DFT results

SrAlIrO$_{6}$ (strontium aluminum iridium oxide) (space group #149) / r2SCAN / nearest-neighbour bond length d(Al–O) 1.89 Å / nearest-neighbour bond length d(Ir–O) 1.90 Å / nearest-neighbour bond length d(Sr–O) 2.52 Å
Ni$_{2}$Rh$_{2}$GeSi (space group #99) / r2SCAN / Fermi-level density of states 0.71 per eV per atom
Hf$_{2}$SnNbSe$_{8}$ (hafnium tin niobium selenide) (space group #156) / PBEsol+DMFT / maximum long-time d-shell magnetic moment in the paramagnetic phase 0.295 Bohr magnetons / highest instantaneous on-site magnetic moment of the d electrons 1.723 Bohr magnetons / ratio of the quasiparticle effective mass to the band mass 1.212
LiAlGe (space group F-43m), Ge on Al's site, in the growth that favours it most / r2SCAN with HSE06 band edges / ΔH$_{f}$ (E$_{F}$ = E$_{VBM}$ + E$_{g}$/2) 0.62 eV